| crystal | method | remark | absolute Seebeck coefficient at room temperature [μV/K] |
|---|---|---|---|
| amorphous Zr61Si39 | DFT (r2SCAN) | a learned potential made the glass; not converged | 0.1 |
| amorphous Zr-Ti (38 at.% Ti, balance Zr) | DFT (r2SCAN) | a learned potential made the glass; some cells are partly ordered; not converged | 2.3 |
| amorphous W51Y20Zr17Al12 | DFT (r2SCAN) | a learned potential made the glass; not converged | 2.2 |